DFT results

compound, space group, system, theory, result
LaPdGe3, #107, -, r2SCAN, n(Ge 4s) per atom summed over filled states 1.4; mean energy of the filled germanium 4s states measured from the Fermi level -8.61 eV; n(Ge 4p) per atom summed over filled states 2.6; mean energy of the filled germanium 4p states measured from the Fermi level -3.54 eV
LiAlCl4, #14, -, r2SCAN, hull distance 0.0 meV atom⁻¹; cohesive energy of the solid 3.63 eV atom⁻¹; ρ_calc 1.97 g/cc
Hf2TeS6, #12, valence-band holes, HSE06+SOC, maximum S²σ/τ at room temperature 15 ×10¹⁰ W/(m K² s); maximum S²σ/τ at 600 K 29 ×10¹⁰ W/(m K² s); maximum S²σ/τ at 900 K 36 ×10¹⁰ W/(m K² s)
G-phase Ti6Co7Al16, -, "Rh_{Co} (site 1 of 2), 1 in 7", HLE17, density of states within about 0.4 eV of the Fermi energy 0.718 states/eV per atom
VTiMo2Te8, Pmm2, -, rVV10, formation energy per atom -0.25 eV atom⁻¹
Bi2S2Se, #71, -, PBEsol, atomic volume 29.4 Å³/atom
Zr2TiAl, #123, -, r2SCAN, magnetic moment per atom 0.00 Bohr magnetons per atom
Sc3CoSn3, C2/m, -, HSE06, calculated E_gap 0.00 eV